Computed values

MgSc2Pd3 (space group P4/mmm) / DFT-LDA / conventional cell volume (Z = 1): 98.08 Å³ / volume per atom: 16.35 Å³
HfV3 (space group P4/nmm) / AM05 / volume of the conventional unit cell (8 atoms): 121.1 Å³